| formula | space group | method | remark | result |
|---|---|---|---|---|
| WB2 (tungsten diboride) | R-3m, rhombohedral | PBEsol | - | cell volume V (hexagonal axes, Z = 3) 84.94 Å³ |
| AlClBrI | P21/m, monoclinic | PET-MAD-S 1.6+D3(BJ) (machine-learned potential) | - | cell volume (8 atoms) 281.1 Å³ |
| RhSbS | P213, cubic | r2SCAN | - | cell volume 223.3 Å³; number of formula units Z 4; volume per atom 18.60 Å³ |
| Hf3V2Al3 | P63/mcm, hexagonal | MACE-MPA-0 (machine-learned potential) | - | unit cell volume 278.7 Å³; number of formula units Z 2 |
| K2AgVS4 | Fddd, orthorhombic | PBE | - | cell volume 1752 Å³; number of atoms in the cell 64 |
| Li18Pb5Si3 | P3m1, trigonal | PET-OMat-S (machine-learned potential) | - | unit cell volume (26 atoms) 472.0 Å³; volume per atom 18.15 Å³ |
| Li3CuCl4 | I-42m, tetragonal | HSE06 | - | volume of the unit cell (16 atoms) 327.0 Å³; volume per atom 20.44 Å³ |
| Sr8Bi11AsO38 | P2 | r2SCANh | - | unit cell volume 889.1 Å³; number of atoms in the cell 58 |
| B1 silver(I) bromide | - | RPBE | - | unit cell volume (Z = 4) 215.4 Å³ |
| IrOsSbTeSeS | P21, monoclinic | r2SCAN+rVV10 | - | conventional cell volume (12 atoms) 229.8 Å³ |
| Cd2WGeO6 | R3 | PBEsol | - | cell volume V (hexagonal axes, Z = 3) 401.0 Å³ |
| Nb2Ni | Fmmm, orthorhombic | PBEsol | - | unit cell volume (12 atoms) 180.8 Å³ |
| TaCO4 | P42/mnm, tetragonal | r2SCAN+rVV10 | - | cell volume (24 atoms) 318.0 Å³ |
| PbSi6C7 | I-4m2, tetragonal | PET-OMAD-S (machine-learned potential) | - | volume of the unit cell 315.6 Å³; number of atoms in the cell 28 |
| Ta2TiVSi4 | Pmm2, orthorhombic | HSE06 | - | unit cell volume 118.3 Å³; number of atoms in the cell 8 |
| RbYS2 | P63/mmc, hexagonal | rev-vdW-DF2 | - | unit-cell volume 214.9 Å³; number of formula units Z 2; volume per atom 26.87 Å³ |
| A7 P | R-3m | PBEsol | - | volume of the unit cell (hexagonal axes, 6 atoms) 90.61 Å³ |
| ordered HTa0.5Nb0.5O3 | R-3, rhombohedral | LDA | - | cell volume (hexagonal axes, 30 atoms) 261.8 Å³ |
| LiSbO2 | P21/m | MACE-MPA-0+D3(BJ) (machine-learned potential) | doubtful: it relaxed to a cell whose proportions differ from the given one's by over 8% | unit-cell volume (Z = 2) 111.8 Å³ |
| Pb4HgSTe4 | R3m, rhombohedral | PBEsol | - | volume of the unit cell (hexagonal axes, Z = 3) 912.3 Å³ |
| WSTe | R3m, rhombohedral | SevenNet-0+D3(BJ) (machine-learned potential) | - | volume of the conventional unit cell (hexagonal axes, Z = 3) 187.2 Å³ |
| Si3C2Ge | C222 | PET-OMAD-S (machine-learned potential) | - | cell volume 319.2 Å³; number of formula units Z 4; volume per atom 13.30 Å³ |
| scheelite hafnium germanate | - | SCAN | - | unit cell volume (Z = 4) 246.2 Å³ |
| B2 PdCu | Pm-3m | SCAN+rVV10 | - | unit cell volume (Z = 1) 25.88 Å³ |
| filled skutterudite EuRu4Sb12 | - | r2SCAN+rVV10 | - | unit cell volume 808.5 Å³; number of atoms in the cell 34; volume per atom 23.78 Å³ |
| Ca2RhO4 | Cmce | MACE-MPA-0 (machine-learned potential) | - | unit cell volume (Z = 4) 357.9 Å³ |
| Ti2Cu | I4/mmm | r2SCAN | - | unit cell volume 91.20 Å³; number of atoms in the cell 6 |
| VOF2 (vanadyl difluoride) | P21/c, monoclinic | r2SCAN+U | - | unit cell volume 197.4 Å³; number of atoms in the cell 16 |
| B4P3N | P-43m | PBEsol | - | unit cell volume 80.22 Å³; number of formula units Z 1 |
| BaCaIn2Al2Te8 | P422, tetragonal | PET-MAD-S 1.6 (machine-learned potential) | - | cell volume V 500.6 Å³; number of formula units Z 1 |
| wurtzite HgSe | P63mc | PET-OMAD-S+D3(BJ) (machine-learned potential) | - | volume of the conventional unit cell 111.5 Å³; number of formula units Z 2 |
| ordered Mg0.25Hg0.25Zn0.5Se | Cm, monoclinic | r2SCAN+D4 | - | conventional cell volume (16 atoms) 398.9 Å³ |